crystal & method & remark & mass per unit volume [g/cm³] \\
\hline
Si$_{25.7}$Zr$_{7.7}$O$_{66.7}$ glass & r2SCAN+rVV10 & a learned potential made the glass & 2.89 \\